## LiFeO2 (Pnnm)
r2SCAN+U results
magnetic moment: 0.00 μB/formula unit

## monoclinic ZnMgNa2H6 (P2_1/c)
r2SCAN meta-GGA results
magnetic moment: 0.00 μB/formula unit

## orthorhombic Ir7Co5 (Cmmm)
DFT (PBEsol) results
remark: another spin order may be lower
magnetic moment: 5.26 μB/formula unit

## chalcopyrite-type silver iron disulfide
r2SCAN+rVV10 results
total spin moment per formula unit: 0.00 μB

## trigonal ZrV4S10 (P-3m1)
rev-vdW-DF2 results
remark: another spin order may be lower
net magnetic moment: 2.71 μB/formula unit

## AcBiSb2O8 (C2)
r2SCAN meta-GGA results
magnetic moment per formula unit: 0.00 μB

## triclinic HoSbO4 (P-1)
r2SCAN meta-GGA results
remark: 4f moments left out
net magnetic moment per formula unit: 0.00 μB

## orthorhombic PtSiS (Pca2_1)
r2SCAN meta-GGA results
magnetic moment: 0.00 μB per formula unit

## tetragonal Hf2Mn2CSi2 (I4/mmm)
PBEsol+SOC results
remark: another spin order may be lower
total magnetic moment per formula unit: 1.71 μB

## rhombohedral Li2KSb (R-3m)
r2SCAN meta-GGA results
magnetic moment per formula unit: 0.00 μB

## trigonal CdCrO6I (P-31m)
HSE06 hybrid DFT results
remark: doubtful; another spin order may be lower
magnetic moment: 1.00 μB per formula unit

## tetragonal CoMg6Ge2H6 (I4/mmm)
r2SCAN meta-GGA results
net magnetic moment per formula unit: 0.00 μB

## CrRhTe4 (P2/m)
r2SCAN+rVV10 results
magnetic moment: 0.00 μB per formula unit

## BiHf15Ti7IrO48 (Cmm2)
r2SCANh results
net magnetic moment: 0.00 μB/formula unit

## orthorhombic Pt2NiCoFe2 (Amm2)
r2SCAN meta-GGA results
remark: another spin order may be lower
magnetic moment per formula unit: 9.55 μB

## EuSrSiS4 (P21/m)
PBE+U results
remark: another spin order may be lower
net moment per formula unit: 7.0 μB

## rhombohedral Ba3Ge2O4Te3 (R3m)
r2SCAN+rVV10 results
net moment: 0.00 μB per formula unit

## CaMn5S6 (C2/m)
DFT (PBE) results
remark: not the ground state
total magnetic moment: 23.94 μB/formula unit

## orthorhombic Ga2IrV3Zr2 (Imm2)
r2SCAN+rVV10 results
remark: another spin order may be lower
total magnetic moment: 5.25 μB/formula unit

## monoclinic Hg2CuAsSe4 (Cm)
r2SCAN meta-GGA results
total magnetic moment per formula unit: 0.00 μB

## GdAg16Cd7InSn7Te16Se16 (Cmm2)
r2SCAN+rVV10 results
remark: the magnetic order is undecided
total spin moment: 7.00 μB/formula unit

## rhombohedral Sn2In3As3 (R3m)
r2SCAN+rVV10 results
magnetic moment per formula unit: 0.00 μB

## tetragonal Zn2Ni2Ge (I4/mmm)
r2SCAN meta-GGA results
total magnetic moment: 0.00 μB/formula unit

## Y6MoO12 (R-3)
r2SCAN meta-GGA results
net magnetic moment: 0.00 μB per formula unit